Simulation summary

Compound & Symmetry & Method & Result \\
\hline
Fe2 Hf3 Zr4 & #2 & r2SCAN & minimum hafnium–iron bond distance d_min 2.54 Å; first-neighbor distance r(Zr–Zr) 2.71 Å; minimum zirconium–iron bond distance d_min 2.76 Å \\
Sr2Pt4ZnSb3 & P-4m2 & r2SCAN & minimum platinum–antimony bond distance d_min 2.62 Å; minimum platinum–zinc bond distance d_min 2.62 Å; minimum strontium–platinum bond distance d_min 3.49 Å \\
C20H28Br2N8 & P-1 & r2SCAN+rVV10 & minimum carbon–hydrogen bond distance d_min 1.08 Å; first-neighbor distance r(N–N) 1.31 Å; minimum carbon–nitrogen bond distance d_min 1.34 Å; first-neighbor distance r(C–C) 1.38 Å; minimum carbon–bromine bond distance d_min 1.97 Å \\
In3 La6 Pt1 & #58 & r2SCAN & minimum lanthanum–platinum bond distance d_min 2.77 Å; minimum lanthanum–indium bond distance d_min 3.12 Å \\
Ga1 Ni4 Si1 & #26 & r2SCAN & minimum nickel–silicon bond distance d_min 2.28 Å; minimum nickel–gallium bond distance d_min 2.38 Å \\
NiCu3 & P63/mmc & r2SCAN & first-neighbor distance r(Cu–Cu) 2.49 Å; minimum nickel–copper bond distance d_min 2.50 Å \\
CsAg2P2Se6 & P-1 & r2SCAN+rVV10 & minimum phosphorus–selenium bond distance d_min 2.17 Å; minimum silver–selenium bond distance d_min 2.59 Å; minimum cesium–selenium bond distance d_min 3.64 Å \\
Cs2 I4 In1 K1 & #10 & r2SCAN+rVV10 & minimum indium–iodine bond distance d_min 3.52 Å; minimum potassium–iodine bond distance d_min 3.52 Å; minimum cesium–iodine bond distance d_min 3.80 Å \\
Al2SeSCl2 & Cm & r2SCAN+rVV10 & minimum aluminum–chlorine bond distance d_min 2.10 Å; minimum aluminum–sulfur bond distance d_min 2.30 Å; minimum aluminum–selenium bond distance d_min 2.40 Å \\
C13H18N2O5 & P21 & r2SCAN+rVV10 & minimum hydrogen–oxygen bond distance d_min 0.98 Å; minimum carbon–hydrogen bond distance d_min 1.08 Å; minimum carbon–oxygen bond distance d_min 1.25 Å; minimum carbon–nitrogen bond distance d_min 1.33 Å; first-neighbor distance r(C–C) 1.39 Å \\
In2 La1 Pd4 Y1 & #187 & r2SCAN & minimum palladium–indium bond distance d_min 2.76 Å; minimum yttrium–palladium bond distance d_min 2.94 Å; minimum lanthanum–palladium bond distance d_min 3.10 Å \\
Ag1 Cl5 Li1 Tl1 & #15 & r2SCAN+rVV10 & minimum lithium–chlorine bond distance d_min 2.36 Å; minimum silver–chlorine bond distance d_min 2.55 Å; minimum thallium–chlorine bond distance d_min 2.57 Å \\
YHf3Pd12 & P4/mmm & r2SCAN & minimum hafnium–palladium bond distance d_min 2.76 Å; first-neighbor distance r(Pd–Pd) 2.80 Å; minimum yttrium–palladium bond distance d_min 2.83 Å \\
P4 Pd1 Si3 & #121 & r2SCAN & minimum silicon–phosphorus bond distance d_min 2.25 Å; minimum palladium–phosphorus bond distance d_min 2.30 Å \\
Al2 Bi2 Cl8 Cu2 S3 & #176 & r2SCAN+rVV10 & minimum aluminum–chlorine bond distance d_min 2.10 Å; minimum copper–sulfur bond distance d_min 2.25 Å; minimum bismuth–sulfur bond distance d_min 2.68 Å \\
Ca2 Si1 Zn1 & #11 & r2SCAN & minimum zinc–silicon bond distance d_min 2.58 Å; minimum calcium–zinc bond distance d_min 3.07 Å; minimum calcium–silicon bond distance d_min 3.08 Å \\
F10 Mg3 Rb4 & #139 & r2SCAN & minimum magnesium–fluorine bond distance d_min 1.99 Å; minimum rubidium–fluorine bond distance d_min 2.85 Å \\
Lu2 O6 Sr3 & #139 & r2SCAN & minimum lutetium–oxygen bond distance d_min 2.05 Å; minimum strontium–oxygen bond distance d_min 2.35 Å \\
Co7 Cu2 Zr3 & #166 & r2SCAN & first-neighbor distance r(Co–Co) 2.37 Å; minimum cobalt–copper bond distance d_min 2.46 Å; minimum zirconium–cobalt bond distance d_min 2.75 Å; minimum zirconium–copper bond distance d_min 2.75 Å \\
LaZnSi & P63/mmc & r2SCAN & minimum zinc–silicon bond distance d_min 2.43 Å; minimum lanthanum–zinc bond distance d_min 3.28 Å \\
Br2 Co2 O3 Te1 & #56 & r2SCAN+U+rVV10 & minimum tellurium–oxygen bond distance d_min 1.89 Å; minimum cobalt–oxygen bond distance d_min 1.93 Å; minimum cobalt–bromine bond distance d_min 2.40 Å \\
C4H10TeS2Br4 & P1 & r2SCAN+rVV10 & minimum carbon–hydrogen bond distance d_min 1.09 Å; minimum carbon–sulfur bond distance d_min 1.80 Å; minimum tellurium–bromine bond distance d_min 2.64 Å \\
Cl10 Gd6 Ni1 & #2 & r2SCAN+rVV10 & minimum gadolinium–nickel bond distance d_min 2.61 Å; minimum gadolinium–chlorine bond distance d_min 2.69 Å \\
CaPt2GeSi & P4/nmm & r2SCAN & minimum platinum–silicon bond distance d_min 2.43 Å; minimum platinum–germanium bond distance d_min 2.49 Å; minimum calcium–germanium bond distance d_min 3.22 Å \\
Fe1 Hf5 Sb2 & #140 & r2SCAN & first-neighbor distance r(Fe–Fe) 2.75 Å; first-neighbor distance r(Hf–Hf) 2.75 Å; minimum hafnium–iron bond distance d_min 2.76 Å; minimum hafnium–antimony bond distance d_min 2.88 Å \\
Hf2 Mg1 N4 Zr1 & #74 & r2SCAN & minimum hafnium–nitrogen bond distance d_min 2.23 Å; minimum magnesium–nitrogen bond distance d_min 2.25 Å; minimum zirconium–nitrogen bond distance d_min 2.27 Å \\
Ba1 Cu1 O8 Se2 & #2 & r2SCAN+U & minimum selenium–oxygen bond distance d_min 1.63 Å; minimum copper–oxygen bond distance d_min 1.99 Å; minimum barium–oxygen bond distance d_min 2.90 Å \\
Ac1 Ge2 Mg1 Sc1 & #119 & r2SCAN & minimum magnesium–germanium bond distance d_min 2.76 Å; minimum scandium–germanium bond distance d_min 2.76 Å; minimum actinium–germanium bond distance d_min 3.45 Å \\
Cs3 Sc2 Te6 Tm1 & #12 & r2SCAN+rVV10 & minimum scandium–tellurium bond distance d_min 2.97 Å; minimum thulium–tellurium bond distance d_min 3.04 Å; minimum cesium–tellurium bond distance d_min 3.72 Å \\
Al6 Ru5 Zn1 & #71 & r2SCAN & minimum ruthenium–aluminum bond distance d_min 2.50 Å; minimum zinc–aluminum bond distance d_min 2.70 Å \\
Cl2 Fr1 Tl1 & #166 & r2SCAN+rVV10 & minimum thallium–chlorine bond distance d_min 3.22 Å; minimum francium–chlorine bond distance d_min 3.49 Å \\
Cu2 P2 Y1 & #164 & r2SCAN & minimum copper–phosphorus bond distance d_min 2.33 Å; minimum yttrium–phosphorus bond distance d_min 2.82 Å \\